magnesium copper phosphide (MgCu3P2) (space group C2/m)
functional: DFT-r2SCAN
electrons per atom (filled shells, Cu 3d): 9.7
band centre from the Fermi level (filled shells, Cu 3d): -3.74 eV
electrons per atom (filled shells, P 3p): 4.4
band centre from the Fermi level (filled shells, P 3p): -4.66 eV

intermetallic RbSn (space group I4_1/acd)
functional: DFT-r2SCAN
electrons per atom (filled shells, Rb 4p): 6.0
band centre from the valence band top (filled shells, Rb 4p): -12.47 eV
electrons per atom (filled shells, Sn 5s): 1.6
band centre from the valence band top (filled shells, Sn 5s): -6.17 eV
electrons per atom (filled shells, Sn 5p): 3.0
band centre from the valence band top (filled shells, Sn 5p): -1.32 eV

intermetallic Sc3Pd2AuIn3 (space group P-62m)
functional: DFT-r2SCAN
electrons per atom (filled shells, In 5s): 1.2
band centre from the Fermi level (filled shells, In 5s): -5.95 eV
electrons per atom (filled shells, In 5p): 2.5
band centre from the Fermi level (filled shells, In 5p): -2.66 eV

intermetallic Mg2RuZn3 (space group R-3m)
functional: DFT-r2SCAN
electrons per atom (filled shells, Ru 4d): 8.2
band centre from the Fermi level (filled shells, Ru 4d): -1.68 eV
electrons per atom (filled shells, Zn 3d): 10
band centre from the Fermi level (filled shells, Zn 3d): -7.43 eV

GdK3Te2O9 (space group P6_3/mmc)
functional: DFT-r2SCAN
electrons per atom (filled shells, K 3p): 6.0
band centre from the valence band top (filled shells, K 3p): -11.58 eV
electrons per atom (filled shells, Gd 5d): 1.3
band centre from the valence band top (filled shells, Gd 5d): -2.88 eV
electrons per atom (filled shells, Gd 4f): 7.1
band centre from the valence band top (filled shells, Gd 4f): -2.17 eV

intermetallic Ni6ZnAl (space group P4/mmm)
functional: DFT-r2SCAN
electrons per atom (filled shells, Ni 3d): 8.9
band centre from the Fermi level (filled shells, Ni 3d): -1.94 eV
electrons per atom (filled shells, Zn 3d): 10
band centre from the Fermi level (filled shells, Zn 3d): -7.22 eV
electrons per atom (filled shells, Al 3p): 2.5
band centre from the Fermi level (filled shells, Al 3p): -4.30 eV

Zr2Ru5GeB2 (space group P4/mbm)
functional: DFT-r2SCAN
electrons per atom (filled shells, Zr 4d): 2.8
band centre from the Fermi level (filled shells, Zr 4d): -2.76 eV
electrons per atom (filled shells, Ru 4d): 7.3
band centre from the Fermi level (filled shells, Ru 4d): -2.65 eV
electrons per atom (filled shells, Ge 4s): 1.3
band centre from the Fermi level (filled shells, Ge 4s): -9.65 eV

intermetallic CaZnGa2Al (space group I-4m2)
functional: DFT-r2SCAN
electrons per atom (filled shells, Al 3p): 2.4
band centre from the Fermi level (filled shells, Al 3p): -3.94 eV

calcium chromium platinum germanide (Ca2CrPt4Ge3) (space group P-4m2)
functional: DFT-r2SCAN
electrons per atom (filled shells, Ge 4p): 3.1
band centre from the Fermi level (filled shells, Ge 4p): -3.93 eV

ZnAu2I4 (space group I-42m)
functional: r2SCAN+rVV10
electrons per atom (filled shells, Au 5d): 9.8
band centre from the valence band top (filled shells, Au 5d): -2.91 eV
electrons per atom (filled shells, Zn 3d): 10
band centre from the valence band top (filled shells, Zn 3d): -7.23 eV
electrons per atom (filled shells, I 5p): 5.4
band centre from the valence band top (filled shells, I 5p): -3.01 eV

intermetallic IrHgIn3 (space group Pm-3m)
functional: DFT-r2SCAN
electrons per atom (filled shells, In 5p): 1.8
band centre from the Fermi level (filled shells, In 5p): -3.27 eV

TiCsP2O7 (space group P2_1/c)
functional: r2SCAN+U
electrons per atom (filled shells, O 2p): 4.9
band centre from the valence band top (filled shells, O 2p): -5.13 eV

C15H14N2OSe (space group P-1)
functional: r2SCAN+rVV10
electrons per atom (filled shells, N 2p): 2.8
band centre from the valence band top (filled shells, N 2p): -6.96 eV
electrons per atom (filled shells, Se 4p): 4.4
band centre from the valence band top (filled shells, Se 4p): -1.61 eV

yttrium bismuth oxide (Y3Bi5O12) (space group I-43m)
functional: DFT-r2SCAN
electrons per atom (filled shells, Y 4d): 1.1
band centre from the valence band top (filled shells, Y 4d): -2.51 eV
electrons per atom (filled shells, Bi 6s): 1.6
band centre from the valence band top (filled shells, Bi 6s): -7.99 eV
electrons per atom (filled shells, Bi 6p): 1.6
band centre from the valence band top (filled shells, Bi 6p): -2.95 eV

MnRh2As (space group Immm)
functional: DFT-r2SCAN
electrons per atom (filled shells, As 4p): 3.5
band centre from the Fermi level (filled shells, As 4p): -5.46 eV

C17H11NdO11 (space group P-1)
functional: r2SCAN+rVV10
electrons per atom (filled shells, O 2p): 4.6
band centre from the valence band top (filled shells, O 2p): -3.74 eV

Tl3MoF6 (space group R-3m)
functional: r2SCAN+U
electrons per atom (filled shells, Tl 6s): 1.8
band centre from the valence band top (filled shells, Tl 6s): -3.77 eV
electrons per atom (filled shells, Tl 6p): 0.5
band centre from the valence band top (filled shells, Tl 6p): -4.36 eV
electrons per atom (filled shells, Mo 4d): 3.9
band centre from the valence band top (filled shells, Mo 4d): -2.42 eV

Ba3Ga2Si3 (space group Cmcm)
functional: DFT-r2SCAN
electrons per atom (filled shells, Si 3p): 3.4
band centre from the Fermi level (filled shells, Si 3p): -2.26 eV

niobium palladium telluride (NbPdTe5) (space group Pnma)
functional: r2SCAN+rVV10
electrons per atom (filled shells, Te 5p): 4.1
band centre from the Fermi level (filled shells, Te 5p): -3.13 eV

C15H10N2OS (space group P-1)
functional: r2SCAN+rVV10
electrons per atom (filled shells, C 2p): 2.7
band centre from the valence band top (filled shells, C 2p): -5.11 eV
electrons per atom (filled shells, H 1s): 0.7
band centre from the valence band top (filled shells, H 1s): -5.75 eV
electrons per atom (filled shells, O 2p): 4.1
band centre from the valence band top (filled shells, O 2p): -4.53 eV

silver manganese chromium sulfide (AgMnCr4S8) (space group F-43m)
functional: DFT-r2SCAN
electrons per atom (filled shells, Ag 4d): 9.7
band centre from the Fermi level (filled shells, Ag 4d): -3.67 eV
electrons per atom (filled shells, Mn 3d): 5.2
band centre from the Fermi level (filled shells, Mn 3d): -3.17 eV
electrons per atom (filled shells, Cr 3d): 4.7
band centre from the Fermi level (filled shells, Cr 3d): -2.22 eV

rubidium beryllium indium fluoride (RbBeInF6) (space group P2_1/m)
functional: DFT-r2SCAN
electrons per atom (filled shells, F 2p): 5.6
band centre from the valence band top (filled shells, F 2p): -1.39 eV

C12H9Cl5FeN3P3 (space group P2_1/m)
functional: r2SCAN+rVV10
electrons per atom (filled shells, N 2p): 4.2
band centre from the valence band top (filled shells, N 2p): -4.41 eV
electrons per atom (filled shells, H 1s): 0.7
band centre from the valence band top (filled shells, H 1s): -6.86 eV
electrons per atom (filled shells, Cl 3p): 5.2
band centre from the valence band top (filled shells, Cl 3p): -4.48 eV

AlRbP2Se7 (space group C2)
functional: r2SCAN+rVV10
electrons per atom (filled shells, Rb 4p): 6.0
band centre from the valence band top (filled shells, Rb 4p): -10.53 eV
electrons per atom (filled shells, Al 3p): 1.8
electrons per atom (filled shells, P 3p): 3.0
electrons per atom (filled shells, Se 4p): 4.4
band centre from the valence band top (filled shells, Se 4p): -2.25 eV